DFT (LDA) run on GaIn2Al3Se6 (space group Cm) (remark: doubtful: it includes the strain energy of another functional's geometry) finished: energy relative to the composition-weighted average of In5GaSe6 and Al5GaSe6 in their Cm forms = -10.05 meV/atom